At the r2SCAN+rVV10 level, C13H20O7 (P2_1) shows an electron effective mass m* of 14.00 m_e.

At the LDA level, Ba4Ca2SnGeTe8 (C2/m) (+4.5% shear strain between [001] and [010]) (remark: doubtful) shows an electron effective mass m* of 0.27 m_e.